At the WC level, monoclinic Mg4HgCdS4Se2 (Pm) shows a unit cell volume of 299.4 Å³ and a number of atoms in the cell of 12.